First-principles data

Crystal & Symmetry & Method & Result \\
\hline
monoclinic ZnPO3I & P21, monoclinic & r2SCAN+rVV10 & total magnetic moment 0.00 μB/formula unit \\
Mn2VS3 & Cmcm & r2SCAN+rVV10 & net moment per formula unit 0.00 μB \\
orthorhombic Bi2O2(BO3) & Cmc21, orthorhombic & r2SCAN meta-GGA & total magnetization per formula unit 0.00 μB \\
V5C2 & C2/c & r2SCAN meta-GGA & magnetic moment 0.00 μB per formula unit \\